DFT-PBEsol gives AlMn4Nb [F-43m] a D(E) averaged from about 0.2 eV below to about 0.2 eV above E_F of 1.167 states/eV per atom, a near-E_F spin polarization of 30.19 %, a Voigt–Reuss–Hill shear modulus of 79.91 GPa, a Hill Young's modulus E_H of 215.0 GPa, an elastic constant C11 of 322.4 GPa and an elastic constant C12 of 186.5 GPa.
r2SCAN+rVV10 predicts that Ag2CuSe2O6 [C2/m] has an elastic modulus c44 of 11.2 GPa, an elastic modulus c55 of 11.0 GPa, an elastic modulus c66 of 5.1 GPa, an elastic modulus c15 of 8.1 GPa, an elastic modulus c25 of 1.3 GPa and an elastic modulus c35 of -11.1 GPa.